Computed values

Ag<sub>3</sub>Ti (space group No. 194) by HSE03 (remark: doubtful) => unit cell volume (Z = 2) 142.1 Å³
ZnGeN<sub>2</sub> (space group No. 160) by GGA-PBEsol => unit cell volume (hexagonal axes) 138.0 Å³, number of formula units Z 3
Mo<sub>12</sub>Mg<sub>7</sub>Rb<sub>2</sub>O<sub>32</sub> (space group No. 164) by r²SCAN => unit cell volume (Z = 1) 641.3 Å³
GaInN<sub>2</sub> (space group No. 33) by r2SCAN+rVV10 => unit cell volume 211.4 Å³, number of formula units Z 4
Al<sub>3</sub>ZrC<sub>3</sub> (space group No. 194) by GGA-PBEsol => unit cell volume (14 atoms) 162.1 Å³
NbW2MoSe8 (space group Pmm2) by GFN1-xTB (tight binding) => unit cell volume 224.1 Å³, number of atoms in the cell 12, volume per atom 18.68 Å³
KI<sub>2</sub> (space group No. 139) by r2SCAN+rVV10 => unit cell volume 524.9 Å³, number of atoms in the cell 12
WNbSi<sub>4</sub> (space group No. 65) by GGA-PBEsol => unit cell volume (12 atoms) 166.5 Å³
C13H20ClN3O2 (space group P-1) by r2SCAN+rVV10 => unit cell volume (Z = 2) 679.4 Å³, volume per atom 8.710 Å³
Sn<sub>3</sub>Mg<sub>4</sub>SiN<sub>8</sub> (space group No. 156) by GGA-PBE => unit cell volume (16 atoms) 216.0 Å³
chalcopyrite CuTlSe<sub>2</sub> by r2SCAN0 => unit cell volume (Z = 4) 404.2 Å³
Ga<sub>2</sub>CoTe<sub>4</sub> (space group No. 111) by PET-OMat-S (machine-learned potential) => unit cell volume 214.9 Å³, number of atoms in the cell 7, volume per atom 30.71 Å³
Sc<sub>2</sub>Ca<sub>2</sub>O<sub>5</sub> (space group No. 12) by r²SCAN => unit cell volume 231.5 Å³, number of atoms in the cell 18
In4P3Sb (space group Amm2) by GGA-PBE => unit cell volume 461.4 Å³, number of atoms in the cell 16
Cs2VTe3 (space group Cmcm) by r2SCAN+rVV10 => unit cell volume 977.5 Å³, number of formula units Z 4
MoNbO<sub>5</sub> (space group No. 38) by GGA-PBEsol => unit cell volume 187.1 Å³, number of atoms in the cell 14